Computed values

## Na2BiSbSe4 [P21/m]
r²SCAN results
magnetic moment: 0.00 μB per formula unit

## CsCuCl3 [P-3]
r²SCAN+rVV10 results
magnetic moment: 0.00 μB per formula unit

## SrLu$_2$Al$_2$O$_7$ [Cmcm, orthorhombic]
r²SCANh results
magnetic moment: 0.00 μB per formula unit

## CaNi$_3$Mn$_4$O$_{12}$ [Im$\bar{3}$, cubic]
PBE+U results
magnetic moment: 6.0 μB per formula unit

## NiAsP$_7$ [C2/m, monoclinic]
r²SCAN+rVV10 results
magnetic moment: 0.00 μB per formula unit

## Fe2TcAl [Fm-3m]
r²SCAN results
magnetic moment: 0.00 μB per formula unit

## Ir2SnSb4Te [Pnnm]
r²SCAN results
magnetic moment: 0.00 μB per formula unit

## Ba$_2$Ag$_2$Sn [C2/c, monoclinic]
r²SCAN results
magnetic moment: 0.00 μB per formula unit

## Ac3Po4 [I-43d]
r²SCAN results
magnetic moment: 0.00 μB per formula unit

## Sr$_5$Cr$_5$O$_{14}$ [R$\bar{3}$m, rhombohedral]
r²SCAN+U results
magnetic moment: 0.00 μB per formula unit

## RbLiO [Pnma, orthorhombic]
r²SCAN results
magnetic moment: 0.00 μB per formula unit

## Na2O [Fm-3m]
HSE results
magnetic moment: 0.00 μB per formula unit